With HSE06 with spin–orbit coupling, we obtain for orthorhombic ScIrGe [Pnma] a Seebeck coefficient S (undoped, DOS scattering, 300 K) of 41 μV K⁻¹, a Seebeck coefficient S (undoped, DOS scattering, 600 K) of 39 μV K⁻¹ and a Seebeck coefficient S (undoped, DOS scattering, 900 K) of 37 μV K⁻¹. With r2SCAN with spin–orbit coupling, we obtain for Cs2MoSe4 [Pnma] a spin splitting ΔE_VB of 0.00 meV, a valence-band spin-splitting constant of 0.00 eV Å, a SOC-induced conduction-band spin splitting of 0.00 meV and a coefficient α of the linear-in-k spin splitting in the conduction band of 0.00 eV Å. With r2SCAN meta-GGA, we obtain for monoclinic Ba3Ga4Ge2 [C2/m] a real dielectric function ε_1(633 nm) of 5.4 and an optical dielectric constant (imaginary part, 633 nm) of 17. With r2SCAN+rVV10, we obtain for Pmmn TaNi3(010)/I-42m Cu2CdGeTe4(001) (remark: this method failed a lab check: work of separation) a work per unit area to separate the interface into two free surfaces of 3.09 J/m^2. With r2SCAN meta-GGA, we obtain for SrGeOS2 [P212121] a Sr-projected ⟨ω_ph⟩ of 105 cm^-1, a Ge-projected ⟨ω_ph⟩ of 257 cm^-1, an O-projected ⟨ω_ph⟩ of 477 cm^-1 and a S-projected ⟨ω_ph⟩ of 223 cm^-1. With r2SCAN with spin–orbit coupling, we obtain for monoclinic Mn3CoB4 [Pm] a spin-only magnetisation of 1.20 T. With HSE06 hybrid DFT, we obtain for hexagonal ordered KCd0.5Zn0.5P [P-6m2] a calculated bandgap of 0.94 eV. Calculations on RuBe2 [P63/mmc] with r2SCAN meta-GGA yield a shear elastic modulus of 136 GPa, an E-modulus of 337 GPa, a Poisson's coefficient ν of 0.23, a mass per unit volume of 6.97 g/cm^3, a B of 211 GPa and an elastic anisotropy (universal index) of 0.00. With r2SCAN meta-GGA, we obtain for Bi12SiO20 [I23] a 1D u_rms(Bi) at 0 K of 0.034 Å, a 1D u_rms(Si) at 0 K of 0.043 Å and a 1D u_rms(O) at 0 K of 0.062 Å. With r2SCAN meta-GGA, we obtain for rhombohedral Mg2Ir3Si [R-3m] a zz component of the Mg electric-field-gradient tensor in its principal axis system of -1.01 ×10²¹ V/m², an asymmetry parameter of the electric field gradient at Mg of 0.00, a magnitude of C_Q(Mg) of 4.86 MHz, a highest nuclear quadrupole resonance frequency of magnesium of 1.46 MHz, a zz component of the Si electric-field-gradient tensor in its principal axis system of -4.20 ×10²¹ V/m² and an asymmetry parameter of the electric field gradient at Si of 0.00. Calculations on C14H22Cl4N2NiO10 [P-1] with r2SCAN+rVV10 yield an average volume of nitrogen atoms by Bader partitioning of 11.5 Å^3, an average volume of hydrogen atoms by Bader partitioning of 4.7 Å^3, an average volume of nickel atoms by Bader partitioning of 8.8 Å^3, an average volume of carbon atoms by Bader partitioning of 8.1 Å^3, an average volume of oxygen atoms by Bader partitioning of 16.3 Å^3 and an average volume of chlorine atoms by Bader partitioning of 28.7 Å^3. Calculations on cubic cesium tin(IV) iodide [Fm-3m] with r2SCAN+rVV10 yield a 1D u_rms(Cs) at 298 K of 0.196 Å, a 1D u_rms(Sn) at 298 K of 0.138 Å and a 1D u_rms(I) at 298 K of 0.189 Å. Calculations on Cl on S's site in GeAsS [Pnna] (in the growth that favours it most) with r2SCAN+rVV10 with HSE06 band edges (remark: further charges may be stable) yield a ΔE_f(q = +1) with the Fermi energy at the VBM of -0.29 eV, a ΔE_f(q = 0) with the Fermi energy at the VBM of 1.35 eV and a ΔE_f(q = -1) with the Fermi energy at the VBM of 2.97 eV. With r2SCAN meta-GGA, we obtain for Y2OSe2 [Pnma] an energy above hull (E_hull) of 13 meV atom⁻¹, an atomization energy per atom of 6.02 eV per atom and a mass per unit volume of 5.31 g/cm^3. Calculations on trigonal Ni2Cu3Bi3 [P-3] with r2SCAN+rVV10 yield a calculated bandgap of 0.00 eV. Calculations on an In vacancy defect in tetragonal ordered In0.5Ga0.5N [I-42d] with r2SCAN with HSE06 band edges (remark: further charges may be stable) yield a transition level ε(-1/+3) measured from the VBM of 0.91 eV and a transition level ε(-1/+3) measured down from the CBM of 0.59 eV.